Simulation summary

r2SCAN+rVV10 run on brannerite-type ThTi2O6 finished: formation enthalpy = -3.66 eV per atom; vs expt.: formation enthalpy -3095 kJ/mol (monoclinic (thorutite), 298 K)
r²SCAN run on Ta3BeB3 [Imm2, No. 44] finished: formation enthalpy = -0.80 eV per atom
r2SCAN+rVV10 run on Tl2Mn3Te6 [C2/m, No. 12] finished: formation enthalpy = -0.40 eV per atom
r²SCAN run on U2RhCd8 [P4/mmm, No. 123] finished: formation enthalpy = 0.18 eV per atom
r²SCAN run on MgZr2N3 [Cmmm, No. 65] finished: formation enthalpy = -1.74 eV per atom
PBEsol run on GaAl2Sb3 [P3m1, No. 156], P3m1 order with 17% unlike pairs finished: formation enthalpy = -0.12 eV per atom
r²SCAN run on NdCdTl [P63/mmc, No. 194] finished: formation enthalpy = -0.43 eV per atom
PBEsol run on Mg2HfTiIr2Zn2 [P-4m2, No. 115] finished: formation enthalpy = -0.44 eV per atom
PBEsol run on Nb6TlIn [P-4m2, No. 115], 2 + 2 superlattice finished: formation enthalpy = 0.06 eV per atom
r²SCAN run on CoPtCu2 [I-4m2, No. 119] (remark: doubtful: the run may have ended in a false, metastable or unconverged electronic or spin state) finished: formation enthalpy = -0.02 eV per atom
r2SCAN+rVV10 run on Fr5Am2S4ICl8 [Immm, No. 71] finished: formation enthalpy = -1.89 eV per atom
PET-OMat-S (machine-learned potential) run on Ga4B3N6As [R3m, No. 160] finished: formation enthalpy = -0.32 eV per atom
PBEsol run on URhSi5 [P4/mmm] finished: formation enthalpy = -0.35 eV per atom
r²SCAN run on BaSr5Ti4O14 [Cmmm, No. 65] finished: formation enthalpy = -3.43 eV per atom
PBEsol run on Sc4Cu4O4SSe3 [P4mm, No. 99] finished: formation enthalpy = -1.90 eV per atom
HSE06 run on Cs2BaThS4 [P2/m] finished: formation enthalpy = -1.95 eV per atom
r²SCAN run on KAs [P212121, No. 19] finished: formation enthalpy = -0.59 eV per atom; vs expt.: formation enthalpy -102.9 kJ/mol, or -0.5332 eV/atom (298 K)
r2SCAN+rVV10 run on CaHf8Sn7S24 [Pm, No. 6] finished: formation enthalpy = -1.39 eV per atom
vdW-DF-cx run on K2BaO2 [P-3m1] finished: formation enthalpy = -1.89 eV per atom
r2SCAN+rVV10 run on Ca3Mg3Te2O12 [R3, No. 146] finished: formation enthalpy = -2.50 eV per atom
r²SCAN run on La4Ce3NdN8 [R-3m] finished: formation enthalpy = -1.60 eV per atom
MACE-MPA-0 (machine-learned potential) run on SrCdSSe [R3m, No. 160] finished: formation enthalpy = -1.28 eV per atom
PBEsol run on InBi3Se2Te4 [Imm2, No. 44] finished: formation enthalpy = -0.12 eV per atom
r²SCAN run on Ca3Pd4Al4 [Immm, No. 71] finished: formation enthalpy = -0.75 eV per atom
r²SCAN run on La3Ge7 [Cmmm, No. 65] finished: formation enthalpy = -0.55 eV per atom
r²SCAN run on K3SrEu2O6 [C2/m] finished: formation enthalpy = -2.39 eV per atom
r2SCAN+rVV10 run on Cs2PaBr5Cl [I4mm, No. 107] finished: formation enthalpy = -2.04 eV per atom
SCAN+rVV10 run on Ca2CdPSb [Cmc21, No. 36] finished: formation enthalpy = -0.97 eV per atom
r²SCAN run on Ce3Sn5 [Cmcm] finished: formation enthalpy = -0.71 eV per atom
r²SCAN run on Lu3InO [Pm-3m] finished: formation enthalpy = -1.45 eV per atom
r2SCAN+U run on Ti2VO6 [Pnnm, No. 58] finished: formation enthalpy = -2.97 eV per atom
vdW-DF2 run on RbCsMgBr4 [I4mm, No. 107] finished: formation enthalpy = -2.10 eV per atom